DFT results

| crystal | space group | method | remark | formation energy [eV atom⁻¹] |
|---|---|---|---|---|
| Sr2InSbO6 | C2/m | DFT-PBEsol | - | -2.3 |
| AuScS₂ | P2/c | DFT-r2SCAN | - | -1.4 |
| Na₂BSO₄F₃ | P-1 | DFT-r2SCAN | - | -2.4 |
| CaPt8P2 | C2/m | DFT-r2SCAN | - | -0.6 |
| TiSn₃S₄Te₄ | C2 | PET-MAD-S 1.6 (machine-learned potential) | - | -0.5 |
| ZrMoSi | I4/mmm | DFT-r2SCAN | - | -0.7 |
| W₂MoB₂ | P4/mbm | DFT (LDA) | - | -0.3 |
| Rh₅CuAl₆ | Immm | DFT-r2SCAN | - | -1.0 |
| In2B2P3Sb | R3m | PET-OMAD-S (machine-learned potential) | - | 0.1 |
| Sc₂AuGa | Fm-3m | DFT-r2SCAN | - | -0.7 |
| Ba₂MnO₂Cl₂ | I4/mmm | DFT-HSE06 | not the ground state; doubtful: it includes the strain energy of another functional's geometry | -2.5 |
| Rb₂HgBr₃Cl | Cm | DFT (LDA) | doubtful: it includes the strain energy of another functional's geometry | -1.5 |